Computed values

Formula; Space group; Functional; Result
Sr₄Ca₅Mg₂; P2/m, #10; DFT-r2SCAN; "average atomic basin volume of strontium from Bader analysis 30.4 Å³; average atomic basin volume of calcium from Bader analysis 50.5 Å³; average atomic basin volume of magnesium from Bader analysis 57.3 Å³"
Y₈RhCu₂; C2/m, #12; DFT-r2SCAN; "average atomic basin volume of yttrium from Bader analysis 21.4 Å³; average atomic basin volume of rhodium from Bader analysis 43.1 Å³; average atomic basin volume of copper from Bader analysis 35.3 Å³"
C₁₉H₁₃BrO; P-1, #2; r²SCAN+rVV10; "average atomic basin volume of carbon from Bader analysis 10.6 Å³; average atomic basin volume of hydrogen from Bader analysis 6.1 Å³; average atomic basin volume of oxygen from Bader analysis 18.1 Å³; average atomic basin volume of bromine from Bader analysis 38.4 Å³"
BaCoTe₂O₈; C2/m, #12; r²SCAN+U; "average atomic basin volume of barium from Bader analysis 25.7 Å³; average atomic basin volume of cobalt from Bader analysis 9.1 Å³; average atomic basin volume of tellurium from Bader analysis 12.8 Å³; average atomic basin volume of oxygen from Bader analysis 16.6 Å³"
Sc3RhIn2; Cmmm; DFT-r2SCAN; "average atomic basin volume of scandium from Bader analysis 12.1 Å³; average atomic basin volume of rhodium from Bader analysis 28.4 Å³; average atomic basin volume of indium from Bader analysis 29.0 Å³"
NbPt12Ga3; P4/mmm; DFT-r2SCAN; "average atomic basin volume of niobium from Bader analysis 11.2 Å³; average atomic basin volume of platinum from Bader analysis 16.6 Å³; average atomic basin volume of gallium from Bader analysis 10.5 Å³"
C₁₄H₁₂Cl₂N₂O; P-1, #2; r²SCAN+rVV10; "average atomic basin volume of carbon from Bader analysis 9.6 Å³; average atomic basin volume of hydrogen from Bader analysis 6.3 Å³; average atomic basin volume of oxygen from Bader analysis 18.1 Å³; average atomic basin volume of nitrogen from Bader analysis 12.8 Å³; average atomic basin volume of chlorine from Bader analysis 30.7 Å³"
ordered Hf₀.₅Zr₁.₅Ge; Fmm2, #42; DFT-r2SCAN; "average atomic basin volume of hafnium from Bader analysis 20.3 Å³; average atomic basin volume of zirconium from Bader analysis 18.1 Å³; average atomic basin volume of germanium from Bader analysis 22.1 Å³"